Computed values

crystal; symmetry; functional; remark; result
zinc-blende Si0.5Ge0.5; -; PBEsol; -; "unit cell volume 170.1 Å³; number of atoms in the cell 8"
Na2S2O3; P21/c; r2SCAN; -; "unit cell volume 435.1 Å³; number of formula units Z 4"
NbRuP; Pnma; r2SCAN; -; "unit cell volume 169.1 Å³; number of formula units Z 4"
HfScAg8; P4/m; MACE-MPA-0 (machine-learned potential); -; "unit cell volume 182.6 Å³; number of formula units Z 1"
monoclinic La4Se3SO4; No. 8; SevenNet-l3i5 (machine-learned potential); -; "unit cell volume 496.4 Å³; number of atoms in the cell 24"
rhombohedral Fe6Co; No. 166; r2SCAN; -; "unit cell volume (hexagonal axes) 242.3 Å³; number of formula units Z 3"
tetragonal Zn4SSeTe2; No. 121; Stillinger-Weber (force field); -; "unit cell volume 398.7 Å³; number of atoms in the cell 16; volume per atom 24.92 Å³"
triclinic CdZn3Mn4S8; No. 1; r2SCAN; -; "unit cell volume 338.9 Å³; number of formula units Z 1"
CdZnSe2; R3m; PBE; -; unit cell volume (hexagonal axes, 12 atoms) 320.3 Å³
tetragonal Nb2MoAl; No. 123; r2SCAN; -; "unit cell volume 67.34 Å³; number of atoms in the cell 4; volume per atom 16.84 Å³"
Hf2CoN2; I4/mmm; PET-OMat-S (machine-learned potential); -; "unit cell volume 117.0 Å³; number of atoms in the cell 10"
monoclinic SbO2(NO3); No. 14; rev-vdW-DF2; -; unit cell volume (Z = 4) 379.4 Å³
monoclinic Hf8Zr3TiN4; No. 12; PBEsol; -; "unit cell volume 539.4 Å³; number of atoms in the cell 32"
orthorhombic ordered Hf0.5Ti0.5O2; No. 31; PBEsol; -; "unit cell volume 222.3 Å³; number of atoms in the cell 12"
orthorhombic Lu2Sc2In2O; No. 69; r2SCAN; -; unit cell volume (28 atoms) 606.0 Å³
1T-Li2MnO2; -; PBEsol+U; -; "unit cell volume 46.73 Å³; number of formula units Z 1"
orthorhombic Mn2Li3Au3; No. 47; MACE-MPA-0 (machine-learned potential); not the ground state; unit cell volume (8 atoms) 128.6 Å³
triclinic TaMoO4; No. 2; HSE06; -; "unit cell volume 138.7 Å³; number of atoms in the cell 12"
Ca2ReO5(CN); Pm; r²SCAN+rVV10; -; "unit cell volume (10 atoms) 159.3 Å³; volume per atom 15.93 Å³"
trigonal CdSbAsO6; No. 149; r²SCAN+rVV10; -; "unit cell volume (Z = 1) 106.4 Å³; volume per atom 11.82 Å³"
triclinic CrZrF6; No. 2; r²SCAN+U; -; unit cell volume (8 atoms) 127.4 Å³
monoclinic Cs2H2SeS; No. 6; r2SCAN; -; "unit cell volume (Z = 1) 196.7 Å³; volume per atom 32.78 Å³"
rhombohedral Sc2CS; No. 166; r2SCAN; -; "unit cell volume (hexagonal axes, 12 atoms) 183.0 Å³; volume per atom 15.25 Å³"
chalcopyrite lithium gallium telluride; No. 122; PBEsol; -; "unit cell volume 469.7 Å³; number of atoms in the cell 16; volume per atom 29.36 Å³"
orthorhombic CsPbI3 (cesium lead iodide); No. 63; r²SCAN+rVV10; -; "unit cell volume 898.6 Å³; number of formula units Z 4"
orthorhombic Ta2VCN2; No. 40; PBEsol; -; "unit cell volume 257.9 Å³; number of atoms in the cell 24; volume per atom 10.75 Å³"
orthorhombic LaYO2BrI; No. 44; LDA; -; unit cell volume (24 atoms) 519.0 Å³
AgLiIn2Te4; P1; PET-OMat-S+D3(BJ) (machine-learned potential); -; unit cell volume (Z = 2) 521.9 Å³
CaPaRu2; Fm-3m; r2SCAN; -; "unit cell volume 308.0 Å³; number of atoms in the cell 16"
hexagonal Mg6AgIn2; No. 189; r2SCAN; -; unit cell volume (Z = 1) 194.3 Å³
MgAgZn2Se4; C2; r2SCAN; -; unit cell volume (Z = 2) 391.6 Å³
cubic ScTc2; No. 227; r2SCAN; -; "unit cell volume 403.9 Å³; number of atoms in the cell 24; volume per atom 16.83 Å³"